{"formula": "BaFeO₆Si₂", "sg": "I4/mmm, #139", "xc": "r²SCAN+rVV10", "magnetic moment per formula unit [μB]": 0.00}
{"formula": "CTi₂Zn MAX phase", "xc": "r²SCAN", "magnetic moment per formula unit [μB]": 0.00}